Ge34As15Se51 glass by r²SCAN+rVV10 (remark: a learned potential made the glass) => harmonic vibrational heat capacity per unit mass at 100 K 0.221 kJ/(kg K), harmonic vibrational heat capacity per unit mass at 150 K 0.267 kJ/(kg K), harmonic vibrational heat capacity per unit mass at 200 K 0.290 kJ/(kg K), harmonic vibrational heat capacity per unit mass at 250 K 0.302 kJ/(kg K), harmonic vibrational heat capacity per unit mass at 300 K 0.309 kJ/(kg K), harmonic vibrational heat capacity per unit mass at 400 K 0.317 kJ/(kg K)
Si0.74Y0.15Ca0.11O0.761N0.703 glass by r²SCAN+rVV10 (remark: a learned potential made the glass) => harmonic vibrational heat capacity per unit mass at 500 K 0.818 kJ/(kg K), harmonic vibrational heat capacity per unit mass at 600 K 0.867 kJ/(kg K)
Ge34As26Te40 glass by r²SCAN+rVV10 (remark: a learned potential made the glass) => harmonic vibrational heat capacity per unit mass at 100 K 0.193 kJ/(kg K), harmonic vibrational heat capacity per unit mass at 150 K 0.225 kJ/(kg K), harmonic vibrational heat capacity per unit mass at 200 K 0.239 kJ/(kg K), harmonic vibrational heat capacity per unit mass at 250 K 0.247 kJ/(kg K), harmonic vibrational heat capacity per unit mass at 300 K 0.251 kJ/(kg K), harmonic vibrational heat capacity per unit mass at 400 K 0.256 kJ/(kg K)
43.7SiO2-41.4ZrO2-14.9La2O3 glass (mol%) by r²SCAN+rVV10 (remark: a learned potential made the glass) => harmonic vibrational heat capacity per unit mass at 100 K 0.193 kJ/(kg K), harmonic vibrational heat capacity per unit mass at 150 K 0.289 kJ/(kg K), harmonic vibrational heat capacity per unit mass at 200 K 0.363 kJ/(kg K), harmonic vibrational heat capacity per unit mass at 250 K 0.420 kJ/(kg K), harmonic vibrational heat capacity per unit mass at 300 K 0.464 kJ/(kg K), harmonic vibrational heat capacity per unit mass at 400 K 0.525 kJ/(kg K)